crystal	symmetry	theory	stiffness matrix element C33 [GPa]	stiffness matrix element C44 [GPa]	stiffness matrix element C66 [GPa]
AlB2-type HfB2	P6/mmm	DFT-LDA	489	288	287